Calculated properties

compound	space group	theory	result
BiSbS	P3m1, trigonal	r²SCAN+rVV10	unit cell volume 258.3 Å³; number of atoms in the cell 9
Sc7Bi7Sr16KIO48	P-1, triclinic	DFT-HSE06	unit cell volume (80 atoms) 1111 Å³